DFT results

Formula & Space group & System & Functional & Remark & Result \\
\hline
LiBeAs & P4/nmm & - & r²SCAN shifted to the HSE06 gap & - & calculated absorption onset energy minus bandgap 1.20 eV; absorption threshold for vertical transitions at α = 10 μm⁻¹ 3.74 eV; α_dir(589 nm) 0.060 per μm; η_max of an ideal 0.5 μm thick solar cell (direct transitions only) 5.7 % \\
Si covered by amorphous Ga0.7Zr0.3O1.65 & - & - & r2SCAN meta-GGA & a learned potential made the glass; this method failed its lab check & insulator density 5.036 g/cm3; relative permittivity of the insulating film at optical frequencies 3.700 \\
1T-hafnium disulfide & No. 164 & uniaxial strain ∥ [0001]: +2% & HSE06+D3 & - & mean strain normal to the load axis -0.041 % \\
SrMgRhZn2 & No. 123 & - & r2SCAN meta-GGA & - & size of the Mg NMR quadrupolar coupling CQ 17.0 MHz; frequency of the uppermost Mg NQR line 5.10 MHz; electric field gradient (EFG) Vzz at rhodium nuclei 6.53 ×10²¹ V/m²; asymmetry parameter η of the Rh EFG tensor 0.00; electric field gradient (EFG) Vzz at zinc nuclei -11.9 ×10²¹ V/m²; asymmetry parameter η of the Zn EFG tensor 0.09 \\
Sc3Au2Ga & No. 123 & - & r2SCAN meta-GGA & - & heat of formation -0.79 eV atom⁻¹ \\
MnPd2Te3 & P21/m & - & r²SCAN+rVV10 & - & number of electrons in occupied 5p states per Te atom 4.3; normalized first moment of the occupied Te 5p projected density of states about EF -3.23 eV \\
BaMgSiSe4 & No. 11 & - & r²SCAN+rVV10 shifted to the HSE06 gap & - & RI at 589 nm (along b) 2.48; refractive index at 589 nm for light polarized at 6° to a 2.48; n(589 nm) nearly ⊥ ab 2.54 \\
zincblende Si0.5Ge0.5 & No. 216 & Ga_Si–Ga_Si, alloy with ordered site occupancy & HSE06 hybrid DFT & - & spin magnetic moment in the 0 charge state 0 Bohr magnetons; spin magnetic moment in the -1 charge state 1 Bohr magnetons; spin magnetic moment in the -2 charge state 0 Bohr magnetons \\
La2ThV2N6 & No. 139 & - & DFT (PBEsol) & - & mean atomic volume 13.2 Å³ per atom \\
Ca2Pd2Zn15 & No. 166 & - & r2SCAN meta-GGA & - & ħω_p 4.36 eV; Fermi velocity vF (rms) 6.73 ×10⁵ m/s; figure of merit ρ0λ 18.7 ×10⁻¹⁶ Ω m²; smallest intraband plasma frequency 3.93 eV; maximum plasma energy ħω_p 5.10 eV; resistivity–mean free path product along the best axis 14.4 ×10⁻¹⁶ Ω m² \\
glassy Y2O3 & - & Mo_Y & HSE06 hybrid DFT & this method missed its lab check; a learned potential made the glass; often inside a band & trap level σ over sites (vertical transition 0 → -1, energies from Ev) 0.07 eV \\
UIrGe & No. 62 & - & r2SCAN meta-GGA & - & mean atomic volume 19.0 Å³ per atom \\
Pd5AlGe & No. 123 & - & r2SCAN meta-GGA & - & interband ε2 at 3 eV 9.6; interband ε2 at 5 eV 4.9 \\
IrCu2Zn8 & No. 71 & - & r2SCAN meta-GGA & - & lightness in the CIE L*a*b* color space 82; color coordinate a* 4; CIELAB b* (+ yellow, − blue) 4; chroma (C*ab) 6 \\
Pb2SiO4 & P-1 & electrons & r²SCAN + SOC & - & thermoelectric power (TEP) at room temperature with doping of 1e+18 per cubic centimetre -529 μV/K; thermoelectric power (TEP) at room temperature with doping of 1e+19 per cubic centimetre -336 μV/K; thermoelectric power (TEP) at room temperature with doping of 1e+20 per cubic centimetre -175 μV/K; thermoelectric power (TEP) at room temperature with doping of 1e+21 per cubic centimetre -59 μV/K \\
Te2I2Br2 & P1 & - & r²SCAN + SOC & - & r2SCAN band gap with spin-orbit coupling 1.12 eV \\